Simulation summary

We ran r²SCAN on Ti3GaC(021) (Cmcm) (outermost layer half a plane of Ti, subsurface Ga) and found that its work function is 3.94 eV.
When PdAg2Zn3 (P4/mmm) is calculated with r²SCAN, the plasma frequency is 8.29 eV, the rms Fermi velocity is 11.8 ×10⁵ m/s, the resistivity times mean free path is 8.72 ×10⁻¹⁶ Ω m², the lowest plasma frequency is 7.90 eV, the highest plasma frequency is 8.48 eV and the resistivity times mean free path along best axis is 8.22 ×10⁻¹⁶ Ω m².
When DyRhSi (Pnma) is calculated with r²SCAN, the density is 9.11 g/cm³, the energy above competing phases is -9 meV/atom and the states at Fermi level is 0.43 per eV per atom.
When ThNiSi (I4_1md) is calculated with r²SCAN, the plasma frequency is 3.03 eV, the rms Fermi velocity is 2.99 ×10⁵ m/s, the resistivity times mean free path is 16.8 ×10⁻¹⁶ Ω m², the lowest plasma frequency is 2.69 eV, the highest plasma frequency is 3.19 eV and the resistivity times mean free path along best axis is 15.0 ×10⁻¹⁶ Ω m².
When Fe7Co11 (Cmmm) (compare: mixture) is calculated with LDA, the volume in LDA is 10.44 Å³ per atom, the formation energy in LDA is 0.126 eV per atom and the largest moment on an atom in LDA is 2.56 μB.
When TaNi5Al4 (P4/mmm) is calculated with r²SCAN (remark: metallic, and in good metals electrons carry most of the heat), the bulk over shear modulus is 2.34, the longitudinal sound speed is 6.08 km/s, the transverse sound speed is 3.17 km/s, the mean sound speed is 3.55 km/s, the Debye temperature is 459 K and the minimum lattice thermal conductivity is 1.3 W/(m K).
When Ca2MnPt4Ge3 (P-4m2) is calculated with r²SCAN, the resistivity times mean free path along worst axis is 41.1 ×10⁻¹⁶ Ω m².
When an interstitial hydrogen atom in ZnSeO3 (Pnma) is calculated with r2SCAN with HSE06 band edges, the zero phonon line (hole capture at charge 0) is 3.06 eV, the relaxation energy (hole capture at charge 0) is 1.44 eV, the mean phonon energy (hole capture at charge 0) is 50 meV, the lower bound on the Huang Rhys factor (hole capture at charge 0) is 28.9, the classical barrier to nonradiative capture (hole capture at charge 0) is 0.45 eV and the emission peak if radiative (hole capture at charge 0) is 1.62 eV.
When the As 3d5/2 XPS peak of keutschite (AgCu2AsS4) is calculated with HSE06, the binding energy from the valence band top is 42.55 eV.
When YScO2S (P4mm) (temperature: 300 K) is calculated with r²SCAN, the frequency below which heat is carried in 100 nm grains (50%) is 100 cm-1 and the frequency below which heat is carried in 100 nm grains (90%) is 343 cm-1.
When AgInP2Se6 (P-31c) is calculated with r2SCAN+SOC (remark: The undoped crystal's own electrons and holes change the coefficient by 10 μV/K or more up to 10¹⁹ per cm³ at 900 K, and the second set's often at heavier doping and lower temperature too. Those values hang on the gap, and on giving electrons and holes the same relaxation time. r2SCAN usually makes a gap too narrow. HSE06 gives these bands a gap of 1.42 eV), the undoped Seebeck coefficient (a, 600 K) is -585 μV/K, the undoped Seebeck coefficient (a, 900 K) is -413 μV/K, the undoped Seebeck coefficient (c, 600 K) is -705 μV/K and the undoped Seebeck coefficient (c, 900 K) is -474 μV/K.
When Hg2P3Cl (C2/c) is calculated with HSE06+SOC, the undoped conductivity over relaxation time (900 K) is 0.00014 ×10¹⁸ per Ω m s.
We ran r²SCAN on Y2Pd4Au3 (C2/m) and found that its states at the Fermi level is 0.34 per eV per atom.
We ran r²SCAN on HfMn4In (F-43m) and found that its formation energy is -0.09 eV per atom.
When ZrW3Se7Te (P3m1) is calculated with rVV10, the bulk modulus is 47 GPa.
We ran r²SCAN on Zr6In2N(111) (Fm-3m) (t_film = 15.4 Å) and found that its work function is 4.12 eV.